Computed values

| Formula | Symmetry | Theory | Result |
|---|---|---|---|
| EuTl3 | P63/mmc | r2SCAN+rVV10 | volume of the unit cell (8 atoms) 222.2 Å³; volume per atom 27.77 Å³ |
| WMoRu2 | P4/mmm | r²SCAN | conventional cell volume 58.82 Å³; number of formula units Z 1 |
| zinc-blende MgTe | - | r²SCAN | unit cell volume (8 atoms) 270.3 Å³ |
| Nd2InNO3 | I4mm | MACE-MPA-0 (machine-learned potential) | unit cell volume (Z = 2) 217.5 Å³ |
| monoclinic P4N4F8 | P2_1/c | r2SCAN+rVV10 | volume of the conventional unit cell (32 atoms) 427.8 Å³; volume per atom 13.37 Å³ |
| monoclinic BiInS | C2/m | rev-vdW-DF2 | unit-cell volume 357.1 Å³; number of atoms in the cell 12 |
| hexagonal Sb3Te4 | P6_3/m | HSE06 | unit-cell volume 481.4 Å³; number of atoms in the cell 14; volume per atom 34.39 Å³ |
| MgBi2O6 | P42/mnm | r2SCAN+SOC | unit-cell volume (Z = 2) 228.8 Å³ |